Simulation summary

Crystal; Space group; Case; Method; Remark; Result
GdWB4; Pbam; -; r²SCAN; -; "sizes of spin moments (with spin-orbit coupling, Gd) 6.93 μB; net spin moment (with spin-orbit coupling) 6.97 μB per formula unit"
Ru2ZrSi; Fm-3m; -; r²SCAN; -; bulk modulus 236 GPa
MnNbN; P4/nmm; double counting: following, bands: r2scan, kelvin: 600; r²SCAN+DMFT at 600 K; -; magnetic ions' share of the states at the poorer edge of the gap by DMFT, taken as 0 if there is no gap or a wide band sets it 0.00 %
Ir4Zn3Si; I4/mmm; -; r²SCAN; -; formation energy -0.4 eV per atom
BaPdZnSn2; I-4m2; -; r²SCAN; -; "reflectance (450 nm) 53 %; reflectance (550 nm) 56 %; reflectance (633 nm) 48 %; reflectance (650 nm) 47 %"
Sr4Zr3TiO12; P-1; Al on the Ti site; r²SCAN with HSE06 band edges; further charges may be stable; emission width at 300 K (electron capture at charge 0) 0.70 eV
CsBO2; R-3c; -; r²SCAN; -; "elastic constant (C11) 50.1 GPa; elastic constant (C12) 31.2 GPa; elastic constant (C13) 21.8 GPa; elastic constant (C33) 23.7 GPa; elastic constant (C44) 8.5 GPa; elastic constant (C14) -1.0 GPa"
MgTa3Ru4; I4/mmm; -; r²SCAN; -; "superconducting gap 0.094 meV; gap spread 110 %; London penetration depth 69 nm; coherence length 580 nm; Sommerfeld coefficient with phonon enhancement 13 mJ/(K² mol of formula units); states of both spins at Fermi level 0.49 per eV per atom"
R-3m GeSb2Te4(0001) on I4/mmm Bi2O2Se(103); -; -; r²SCAN+rVV10; -; "work of separation 0.384 J/m²; shortest distance across 3.19 Å; interface dipole -0.00583 eV"
ZnFeOCl3; P21; -; r²SCAN+U+rVV10; -; volume 23 Å³ per atom
PbTm2S4; Pnma; -; HSE06; 4f levels left out; calculated band gap 3.1 eV
LaRhPdP2; P4/nmm; -; r²SCAN; -; "colour CIELAB (L*) 68; colour CIELAB (a*) 8; colour CIELAB (b*) 2; colour CIELAB (C*) 8"